Calculated properties

| compound | space group | system | theory | work function [eV] |
|---|---|---|---|---|
| ScAg8 | I4/mmm | (110) surface, 12.2 Å film | GGA-PBEsol | 4.25 |
| PdAg4Sn | - | (100)-oriented film, thickness ≈ 9 Å, indices referred to the ordered cell, Ni substituted for the outermost Ag | r²SCAN | 4.70 |